DFT results

We ran r2SCAN meta-GGA on NaInAl$_2$S$_4$ in P4/mcc and found that its volume of the conventional unit cell is 343.0 Å³ and its number of formula units Z is 2.